DFT results

At the HISS+SOC level, rubidium hexachlorozirconate (Rb2ZrCl6) (R-3, no. 148) shows a calculated smallest direct gap of 5.600 eV.

According to DFT (r2SCAN), CaPu2Se4 (I-42d) has a site moments (Pu) of 4.87 μB and a site moments (Se) of -0.08 μB.

At the DFT (r2SCAN) level, MgPd6Cu (P4/mmm, no. 123) shows a unscreened plasma energy of free electrons of 5.95 eV, a plasmonic quality −ε1/ε2 at 633 nm of 0.62, a sunlight absorbed by an opaque piece of 29 %, a daylight through a 10 nm film of 25 %, a width of hyperbolic range of 0.00 eV and a mean interband ε2 from 800 to 2500 nm of 35.

At the r2SCAN + spin-orbit coupling level, CaYCuSe2S (Cmcm, no. 63) shows a undoped Seebeck coefficient with scattering by density of states (600 K) of -715 μV/K and a undoped Seebeck coefficient with scattering by density of states (900 K) of -598 μV/K.

According to DFT (r2SCAN), the La3Ag (1 0 1) surface (P4/mmm, no. 123) has a work function of 3.2 eV.

According to r2SCAN+rVV10, C11H17NO9Zn (P1, no. 1) has an elastic constant (C11) of 22.0 GPa, an elastic constant (C12) of 18.8 GPa, an elastic constant (C13) of 15.2 GPa, an elastic constant (C22) of 38.4 GPa, an elastic constant (C23) of 22.0 GPa and an elastic constant (C33) of 30.7 GPa.

At the r2SCAN+rVV10 with HSE06 band edges level, α2-Ti3Al(10-10) on top of cubic GeTe(100), coincidence cell 2 (remark: this method failed a lab check: a barrier's change between two metals on one substrate) shows an electron barrier of 0.0891 eV and a hole barrier of 0.192 eV.

According to r2SCAN with HSE06 band edges, V on Li's site in Li4SrP2 (R-3m) (site 6c at 0 0 0.14) has an emission width at 300 K (electron capture at charge +2) of 0.36 eV.

According to r2SCAN+rVV10, LiTlPuSe3 (Cmcm, no. 63) has an energy above hull of 40 meV/atom, a cohesive energy of 3.89 eV/atom, a density of 7.30 g/cm³ and a formation energy with spin-orbit coupling of -1.247 eV/atom.

At the r2SCAN shifted to the HSE06 gap level, KNa2AlO3 (Pnma, no. 62) shows a refractive index at 589 nm (along a) of 1.60, a refractive index at 589 nm (along b) of 1.61 and a refractive index at 589 nm (along c) of 1.61.

At the r2SCAN+rVV10 level, C16H34N6O4S2 (P-1) shows a mean Bader basin volume (C) of 7.9 Å³, a mean Bader basin volume (H) of 5.8 Å³, a mean Bader basin volume (O) of 12.6 Å³, a mean Bader basin volume (N) of 14.2 Å³ and a mean Bader basin volume (S) of 30.6 Å³.

At the r2SCAN+U level, MnTiV4O12 (C2, no. 5) shows a mean Bader basin volume (Mn) of 10.8 Å³, a mean Bader basin volume (Ti) of 6.8 Å³, a mean Bader basin volume (V) of 7.7 Å³ and a mean Bader basin volume (O) of 16.1 Å³.